Within DFT-r2SCAN, the Mössbauer hyperfine parameters of 119Sn in As2BaPd4Sn [P4/mmm] is found to have a Sn IS vs. CaSnO3 or SnO2 of 1.73 mm/s, a quadrupole splitting (QS) at the Sn site of -0.16 mm/s, a Vzz at the Sn nucleus of 1.96 ×10²¹ V/m² and a quadrupole asymmetry parameter for tin of 0.00.

The Mössbauer hyperfine parameters of 119Sn in Ir4Sn4Sr3 [I-43m] was studied in DFT-r2SCAN, where its Sn IS vs. CaSnO3 or SnO2 equals 1.67 mm/s, its quadrupole splitting (QS) at the Sn site equals 1.56 mm/s, its Vzz at the Sn nucleus equals -18.8 ×10²¹ V/m² and its quadrupole asymmetry parameter for tin equals 0.00.

The Mössbauer hyperfine parameters of 119Sn in Pd2SnY [P21/m] was studied in DFT-r2SCAN, where its Sn IS vs. CaSnO3 or SnO2 equals 1.56 mm/s, its quadrupole splitting (QS) at the Sn site equals -0.64 mm/s, its Vzz at the Sn nucleus equals 7.66 ×10²¹ V/m² and its quadrupole asymmetry parameter for tin equals 0.10.